DFT results

| Formula | Symmetry | Case | Functional | Remark | Result | experiment |
|---|---|---|---|---|---|---|
| In$_3$CuP$_2$Te$_2$ | P$\bar{4}$m2 | point defect Sn$_{In}$, Wyckoff 1d, x = 0, y = 0, z = 0.5 | HSE06 | - | (0/+) thermodynamic transition level above the valence band edge 0.80 eV; donor ionization energy (0/+) 0.00 eV | - |
| GaMgAgSe$_3$ | Cm | point defect Sr$_{Ag}$ | r2SCAN+rVV10 with HSE06 band edges | - | (0/+) thermodynamic transition level above the valence band edge 1.27 eV; donor ionization energy (0/+) 0.03 eV | - |
| Ga$_2$BaSi$_2$O$_8$ | C2/c | point defect N$_{O}$, crystallographic site 8f, atomic coordinates (0.14, 0.12, 0.73) | r2SCAN with HSE06 band edges | - | (0/+) thermodynamic transition level above the valence band edge 1.43 eV; donor ionization energy (0/+) 4.57 eV; acceptor ionization energy (-/0) 3.16 eV; (-/0) thermodynamic transition level below the conduction band edge 2.84 eV | - |
| ReI3 | P21/m | O on I's site, site 2e at 0.46 0.25 0.56 | HSE06 | - | acceptor ionization energy (-/0) 0.88 eV; (-/0) thermodynamic transition level below the conduction band edge 0.46 eV | - |
| HfSiO4 | I41/amd | Si on Hf's site next to a vacancy of O | HSE06 | - | (0/2+) thermodynamic transition level above the valence band edge 3.77 eV; (0/2+) thermodynamic transition level below the conduction band edge 3.47 eV; acceptor ionization energy (-/0) 4.85 eV; (-/0) thermodynamic transition level below the conduction band edge 2.39 eV; (2-/-) thermodynamic transition level above the valence band edge 5.19 eV; (2-/-) thermodynamic transition level below the conduction band edge 2.05 eV | - |
| γ-Ca$_2$SiO$_4$ | - | point defect H$_{i}$ | r2SCAN with HSE06 band edges | - | (-/+) thermodynamic transition level above the valence band edge 3.73 eV; (-/+) thermodynamic transition level below the conduction band edge 2.20 eV | - |
| amorphous La$_{18.18}$Si$_{18.18}$O$_{63.64}$ (at.%) | - | point defect N$_{i}$, average over sites | HSE06 | this method failed its lab check; a learned potential made the glass | (0/+) thermodynamic transition level above the valence band edge 2.64 eV; donor ionization energy (0/+) 3.20 eV; acceptor ionization energy (-/0) 3.09 eV; (-/0) thermodynamic transition level below the conduction band edge 2.74 eV; (2-/-) thermodynamic transition level above the valence band edge 3.77 eV; (2-/-) thermodynamic transition level below the conduction band edge 2.06 eV | - |
| Ag$_2$SiO$_3$ | P2$_1$2$_1$2$_1$ | point defect Cr$_{Ag}$, 4a (0.1, 0.13, 0.62) | HSE06 | further charges may be stable | (+/2+) thermodynamic transition level above the valence band edge 0.77 eV; (+/2+) thermodynamic transition level below the conduction band edge 1.25 eV | - |
| MgHg2S3 | Imm2 | S vacancy, site 4d at 0 0.16 0.25 | HSE06 | - | (0/2+) thermodynamic transition level above the valence band edge 1.22 eV; (0/2+) thermodynamic transition level below the conduction band edge 0.32 eV | - |
| alpha-quartz SiO$_2$ | P3$_2$21 | Vac$_{O}$-C$_{Si}$ | PBE0 | C_Si–v_O(+2) may not be converged; C_Si–v_O(0) may not be converged; C_Si–v_O(0) has rearranged away from the named sites | (0/2+) thermodynamic transition level above the valence band edge 4.17 eV | - |
| VK$_3$O$_3$S | P2$_1$/m | point defect F$_{S}$ | r2SCAN with HSE06 band edges | - | (0/+) thermodynamic transition level above the valence band edge 3.11 eV; donor ionization energy (0/+) 1.23 eV; acceptor ionization energy (-/0) 3.96 eV; (-/0) thermodynamic transition level below the conduction band edge 0.37 eV | - |
| MgAl2S4 | R-3m | interstitial S | HSE06 | further charges may be stable | (2-/0) thermodynamic transition level above the valence band edge 1.88 eV; (2-/0) thermodynamic transition level below the conduction band edge 1.10 eV | - |
| amorphous Ca$_{10}$Mg$_{10}$Si$_{20}$O$_{60}$ (at.%) | - | point defect Cu$_{Mg}$, average over sites | HSE06 | this method failed its lab check; a learned potential made the glass; HSE06 spreads holes too much in silica | (0/+) thermodynamic transition level above the valence band edge 0.21 eV; donor ionization energy (0/+) 5.52 eV; acceptor ionization energy (-/0) 3.10 eV; (-/0) thermodynamic transition level below the conduction band edge 2.64 eV | - |
| Zn$_4$CdTe$_4$S | Imm2 | point defect Vac$_{Te}$, Wyckoff 4d, x = 0, y = 0.1, z = 0.3 | r2SCAN+rVV10 with HSE06 band edges | - | (0/2+) thermodynamic transition level above the valence band edge 0.70 eV; (0/2+) thermodynamic transition level below the conduction band edge 1.31 eV; (2-/0) thermodynamic transition level above the valence band edge 1.52 eV; (2-/0) thermodynamic transition level below the conduction band edge 0.49 eV | - |
| 3R-MoTe2 | R3m | Te vacancy, site 3a at 0 0 0.25 | r2SCAN+rVV10 with HSE06 band edges | further charges may be stable | acceptor ionization energy (-/0) 0.82 eV; (-/0) thermodynamic transition level below the conduction band edge 0.43 eV | - |
| Ba$_2$Si$_3$O$_8$ | P2$_1$/c | point defect F$_{O}$, atomic position 4e: 0.23, 0.23, 0.48 | HSE06 | - | (-/+) thermodynamic transition level above the valence band edge 5.02 eV; (-/+) thermodynamic transition level below the conduction band edge 1.28 eV | - |
| In$_6$Se$_7$ | P2$_1$/m | point defect Vac$_{Se}$, atomic position 2e: 0.16, 0.25, 0.49 | r2SCAN+rVV10 with HSE06 band edges | further charges may be stable | (0/2+) thermodynamic transition level above the valence band edge 0.26 eV; (0/2+) thermodynamic transition level below the conduction band edge 0.05 eV | - |
| wurtzite BeO | - | Li$_{Be}$-B$_{Be}$ | HSE06 | - | (0/+) thermodynamic transition level above the valence band edge 0.32 eV; donor ionization energy (0/+) 9.26 eV; (2-/0) thermodynamic transition level above the valence band edge 7.94 eV; (2-/0) thermodynamic transition level below the conduction band edge 1.64 eV | - |
| K2UO4 | I4/mmm | interstitial O | r2SCAN with HSE06 band edges | further charges may be stable | (2-/0) thermodynamic transition level above the valence band edge 2.97 eV; (2-/0) thermodynamic transition level below the conduction band edge 0.95 eV | - |
| pectolite (NaCa$_2$Si$_3$O$_9$H) | - | point defect Vac$_{O}$, 2i Wyckoff site with reduced coordinates (0.04, 0.99, 0.19) | r2SCAN with HSE06 band edges | further charges may be stable | (0/2+) thermodynamic transition level above the valence band edge 2.60 eV; (0/2+) thermodynamic transition level below the conduction band edge 4.16 eV | - |
| YOF | Pnma | F vacancy | DD-RSH-CAM | further charges may be stable | (0/+) thermodynamic transition level above the valence band edge 5.73 eV; donor ionization energy (0/+) 2.77 eV; acceptor ionization energy (-/0) 6.59 eV; (-/0) thermodynamic transition level below the conduction band edge 1.92 eV | - |
| BaBiSbO6 | P-31c | N on O's site | HSE06 | - | (2+/3+) thermodynamic transition level above the valence band edge 0.44 eV; (2+/3+) thermodynamic transition level below the conduction band edge 2.92 eV; (+/2+) thermodynamic transition level above the valence band edge 1.40 eV; (+/2+) thermodynamic transition level below the conduction band edge 1.96 eV; (0/+) thermodynamic transition level above the valence band edge 1.97 eV; donor ionization energy (0/+) 1.39 eV | - |
| alpha-PbO2-type SnO2 | Pbcn | Al on Sn's site | HSE06 | further charges may be stable | acceptor ionization energy (-/0) 1.20 eV; (-/0) thermodynamic transition level below the conduction band edge 1.93 eV | - |
| As$_2$Se$_2$S | C2/m | point defect S$_{As}$, 4i Wyckoff site with reduced coordinates (0.11, 0, 0.42) | HSE06 | further charges may be stable | (-/+) thermodynamic transition level above the valence band edge 0.27 eV; (-/+) thermodynamic transition level below the conduction band edge 0.84 eV; (3-/-) thermodynamic transition level above the valence band edge 0.80 eV; (3-/-) thermodynamic transition level below the conduction band edge 0.31 eV | - |
| NbMg$_2$LaN$_4$ | Pmn2$_1$ | point defect Nb$_{Mg}$ | HSE06 | - | acceptor ionization energy (-/0) 3.27 eV; (-/0) thermodynamic transition level below the conduction band edge 0.23 eV | - |
| wittichenite Cu$_3$BiS$_3$ | - | point defect Bi$_{S}$, 4a (0.12, 0.55, 0.75) | r2SCAN with HSE06 band edges | - | acceptor ionization energy (-/0) 0.87 eV; (-/0) thermodynamic transition level below the conduction band edge 0.84 eV | - |
| W$_2$BaTeO$_9$ | P2$_1$ | point defect H$_{i}$ | r2SCAN with HSE06 band edges | - | (0/+) thermodynamic transition level above the valence band edge 3.40 eV; donor ionization energy (0/+) 1.21 eV; acceptor ionization energy (-/0) 3.72 eV; (-/0) thermodynamic transition level below the conduction band edge 0.89 eV | - |
| wolframite-type TaInO$_4$ | - | point defect Cr$_{Ta}$ | r2SCAN with HSE06 band edges | further charges may be stable | (0/+) thermodynamic transition level above the valence band edge 1.91 eV; donor ionization energy (0/+) 3.39 eV; acceptor ionization energy (-/0) 2.32 eV; (-/0) thermodynamic transition level below the conduction band edge 2.98 eV; (2-/-) thermodynamic transition level above the valence band edge 3.19 eV; (2-/-) thermodynamic transition level below the conduction band edge 2.11 eV | - |
| Al$_2$Cs$_3$Sb$_3$ | P2$_1$/m | point defect Vac$_{Al}$ | r2SCAN+rVV10 with HSE06 band edges | further charges may be stable | (-/+) thermodynamic transition level above the valence band edge 0.52 eV; (-/+) thermodynamic transition level below the conduction band edge 0.73 eV; (3-/-) thermodynamic transition level above the valence band edge 1.19 eV; (3-/-) thermodynamic transition level below the conduction band edge 0.07 eV | - |
| 10H-ZnS | - | point defect Cl$_{S}$, Wyck. 2b, frac. coords. 1/3 2/3 0.18 | HSE06 | - | (0/+) thermodynamic transition level above the valence band edge 3.34 eV; donor ionization energy (0/+) 0.04 eV | ZnS (phase not stated): defect level below the conduction band 0.1 eV (for Cl, donor, Cl on S site), defect level below the conduction band 100 meV, or 0.1 eV (for Cl, donor, anion site) |
| CuPt-ordered Ga2AsP | R3m | C on P's site | HSE06 | - | acceptor ionization energy (-/0) 0.04 eV; (-/0) thermodynamic transition level below the conduction band edge 1.81 eV | - |
| Hf$_2$ON$_2$ | P1 | point defect N$_{i}$ | r2SCAN with HSE06 band edges | further charges may be stable | (2+/3+) thermodynamic transition level above the valence band edge 0.66 eV; (2+/3+) thermodynamic transition level below the conduction band edge 2.50 eV; (+/2+) thermodynamic transition level above the valence band edge 0.85 eV; (+/2+) thermodynamic transition level below the conduction band edge 2.31 eV; (0/+) thermodynamic transition level above the valence band edge 1.42 eV; donor ionization energy (0/+) 1.74 eV | - |